First-principles data

[LDA] C15 HfZn2 (space group Fd-3m): cell volume V (24 atoms) = 364.6 Å³